SrAu2Si2 (space group P4/nmm) by DFT (r2SCAN) => gold 5d occupation number per atom 9.6, occupied Au 5d band centre relative to E_F -5.56 eV, silicon 3p occupation number per atom 3.2, occupied Si 3p band centre relative to E_F -3.46 eV